Simulation summary

When ZrNb(PO4)3 in R3c is calculated with r2SCAN (remark: signs depend on the cell's orientation), the nonlinear optical coefficient d$_{33}$ is -2.48 pm/V, the nonlinear optical coefficient d$_{22}$ is 1.33 pm/V and the nonlinear optical coefficient d$_{31}$ is 0.80 pm/V.
We ran r2SCAN on AgAlS$_2$ in P3m1 (remark: signs depend on the cell's orientation) and found that its nonlinear optical coefficient d$_{33}$ is -10.8 pm/V, its nonlinear optical coefficient d$_{31}$ is -5.67 pm/V and its nonlinear optical coefficient d$_{22}$ is -1.24 pm/V.